Simulation summary

Q: What does r²SCAN+rVV10 give for orthorhombic Ba2ZnAsP in Pmmn?
A: The energy separation between the two highest valence bands is 0.33 eV.

Q: What does hybrid DFT (HSE06) give for trigonal La3Ga3Al2SnO14 in P321?
A: The computed smallest valence-to-conduction band separation at the same k-point is 5.65 eV.

Task: estimate the r²SCAN+rVV10 result for the (110) face of tetragonal MgHgSn2As4 in I-4 (MgSnAs2 termination above HgSnAs2, from the bulk band edges).
Answer: E_vac − E_CBM 4.85 eV

Task: estimate the DFT (r2SCAN) result for half-Heusler TiRhSb in F-43m.
Answer: Ti-projected mean phonon frequency 228 cm^-1, Rh-projected mean phonon frequency 172 cm^-1 and Sb-projected mean phonon frequency 156 cm^-1

Task: estimate the r²SCAN+rVV10 result for the Ag (001)/zinc blende-structured BN (110) interface (remark: this method failed its lab check).
Answer: work of separation 0.62 J m-2, adhesion energy Wad (capped at twice the metal's surface energy) 0.62 J m-2 and angle of contact 121 degrees
In the lab, Ag on BN (cubic) shows a work of adhesion of 0.18 J/m² (polycrystal, liquid metal, high pressure high temperature contact, from solidified droplets, wetting angle).

Q: What does r²SCAN+U give for LaMnF5 in C2/c (remark: without LO-TO splitting)?
A: The highest phonon wavenumber at q = 0 (without LO–TO splitting) is 492 cm^-1.

Task: estimate the DFT (r2SCAN) result for tetragonal Ba5GeSi2 in I4/mcm.
Answer: real dielectric function ε1(633 nm) 5.3 and ε″(633 nm) 15

Q: What does DFT (r2SCAN) give for cubic VMnCo2 in Fm-3m?
A: The free-carrier plasma frequency is 3.79 eV, the √⟨v_F²⟩ is 3.13 ×10⁵ m/s, the ρ0 × λ is 11.9 ×10⁻¹⁶ Ω m² and the current spin polarisation P is 67 %.